First-principles data

With r2SCAN+rVV10, we obtain for the LaCd(100)/strontium orthotitanate (001) interface (remark: this method failed a lab check: work of separation) a work of separation of 1.85 J/m². Calculations on CuZn(110)/MnP-structured platinum silicide (210) with r2SCAN+rVV10 yield a work of separation of 2.45 J/m², a work of adhesion (at most twice the metal's surface energy) of 2.45 J/m², a contact angle of 59 degrees and a spacing of 1.58 Å. Calculations on the HfMo2(111)/tetragonal germanium dioxide (101) interface with r2SCAN+rVV10 (remark: this method failed a lab check: work of separation) yield a work of separation of 5.34 J/m². Calculations on the rhodium(110)/hexagonal boron nitride (0001) interface with r2SCAN+rVV10 (remark: this method failed a lab check: work of separation) yield a work of separation of 0.993 J/m². Calculations on I4/mcm CoSn2(110) on R-3c LaAlO3(10-11) with r2SCAN+rVV10 (remark: this method failed a lab check: work of separation) yield a work of separation of 0.81 J/m². Calculations on F-43m TiPtGe(100) on Fd-3m ZnRh2O4(100) with r2SCAN+rVV10 yield a work of separation of 4.14 J/m², a shortest distance across of 1.81 Å and an interface dipole of -0.84 eV. Calculations on iron(110)/TaN-terminated tantalum nitride (11−21) (ε-TaN type) with r2SCAN+rVV10 yield a work of separation of 3.51 J/m², a work of adhesion (at most twice the metal's surface energy) of 3.51 J/m², a contact angle of 76.3 degrees and a spacing of 1.99 Å. With r2SCAN+rVV10, we obtain for P212121 BaGeO3(001) on Fm-3m CsF(100) a work of separation of 0.381 J/m², a shortest distance across of 2.62 Å and an interface dipole of 1.06 eV. With r2SCAN+rVV10, we obtain for copper(001)/fluorite-structured ceria(111) (remark: this method failed a lab check: a work of adhesion's change between two substrates) a work of separation of 1.37 J/m², a work of adhesion (at most twice the metal's surface energy) of 1.37 J/m² and a contact angle of 109 degrees. Calculations on the calcium oxide (100)/hafnium germanate (001) interface with r2SCAN+rVV10 yield a work of separation of 1.16 J/m², a shortest distance across of 2.31 Å and an interface dipole of -2.49 eV. With r2SCAN+rVV10, we obtain for the Ta2AlC(0001)/cubic cadmium sulfide (111)A interface (remark: this method failed a lab check: work of separation) a work of separation of 3.13 J/m². With r2SCAN+rVV10, we obtain for the LaCuO2(01-12)/dysprosium chloride (001) interface a work of separation of 0.818 J/m², a shortest distance across of 2.34 Å and an interface dipole of -2.30 eV. Calculations on the NbIr(100)/CaPtO3(010) interface with r2SCAN+rVV10 (remark: this method failed a lab check: work of separation) yield a work of separation of 5.71 J/m². Calculations on the LaCuO3(01-12)/Zr2InN(0001) interface with r2SCAN+rVV10 yield a work of separation of 9.44 J/m², a shortest distance across of 1.99 Å and a contact potential of 1.93 eV. With r2SCAN+rVV10, we obtain for the 1T'-MoTe2(001)/tantalum nitride (11-20) [P-62m] interface a work of separation of 0.42 J/m². With r2SCAN+rVV10, we obtain for Fm-3m NaF(100) on Pnma YF3(010) a work of separation of 0.453 J/m², a shortest distance across of 2.18 Å and an interface dipole of -1.63 eV. With r2SCAN+rVV10, we obtain for the AlGaAs2(100) [zincblende (110)]/SrAu2O4(110) interface a work of separation of 3.15 J/m², a shortest distance across of 1.72 Å and an interface dipole of 0.65 eV. With r2SCAN+rVV10, we obtain for the aluminum fluoride (10-14)/ruthenium monosilicide (110) interface a work of separation of 0.54 J/m², a shortest distance across of 2.30 Å and an interface dipole of 1.09 eV. Calculations on the YAg(110)/LaZn(110) interface with r2SCAN+rVV10 yield a work of separation of 2.22 J/m², a shortest distance across of 3.13 Å and a contact potential of 0.0832 eV. Calculations on P63/mmc V2AlC(0001) on I4/mcm CuAl2(110) with r2SCAN+rVV10 yield a work of separation of 4.71 J/m², a shortest distance across of 2.62 Å and a contact potential of 0.52 eV. With r2SCAN+rVV10, we obtain for iridium(001)/germanium dioxide (100) (rutile type) (remark: this method failed a lab check: a work of adhesion's change between two substrates) a work of separation of 1.27 J/m², a work of adhesion (at most twice the metal's surface energy) of 1.27 J/m² and a contact angle of 130 degrees. Calculations on the LuRh2(110)/chromium(110) interface with r2SCAN+rVV10 yield a work of separation of 4.24 J/m², a shortest distance across of 2.40 Å and a contact potential of -0.42 eV. Calculations on the nickel tungstate (010)/magnesium tungstate (010) interface with r2SCAN+rVV10 yield a work of separation of 1.35 J/m², a shortest distance across of 2.21 Å and an interface dipole of 0.504 eV. Calculations on the silver(100)/cubic copper(I) iodide (110) interface with r2SCAN+rVV10 (remark: this method failed a lab check: work of separation) yield a work of separation of 0.868 J/m².